Calculated properties

r²SCAN gives La2Ni2GeSi (P-6m2) a cell volume (6 atoms) of 125.6 Å³ and a volume per atom of 20.93 Å³.

PET-OMat-S (machine-learned potential) predicts that InAlPSb (Cc) has a cell volume of 444.0 Å³ and a number of formula units Z of 4.

r²SCAN predicts that Ac2MgTiO6 (R-3) has a cell volume (hexagonal axes) of 380.7 Å³ and a number of formula units Z of 3.

PBEsol gives zinc-blende GaP (F-43m) a cell volume of 160.7 Å³ and a number of formula units Z of 4.

HSE06 predicts that V2CN (P-6m2) has a cell volume of 39.76 Å³ and a number of atoms in the cell of 4.

r²SCAN gives Cr2V3O12 (Pbcn) a cell volume of 972.4 Å³ and a number of formula units Z of 4.

r²SCAN+D4 predicts that Li4TeCl2 (Fddd) has a cell volume of 1128 Å³, a number of formula units Z of 8 and a volume per atom of 20.15 Å³.

PBEsol predicts that TiO2 (P3221) has a cell volume of 177.3 Å³ and a number of atoms in the cell of 9.

vdW-DF-cx gives CaLaIrNi (Amm2) a cell volume of 174.9 Å³ and a number of atoms in the cell of 8.

r²SCAN predicts that BaAu2In2 (I4/mmm) has a cell volume (Z = 2) of 262.5 Å³.

r²SCAN+rVV10 gives PbSi3C2Ge2 (P3m1) a cell volume of 131.4 Å³ and a number of atoms in the cell of 8.

r²SCAN gives V6WMn (P4/mmm) a cell volume of 105.1 Å³ and a number of formula units Z of 1.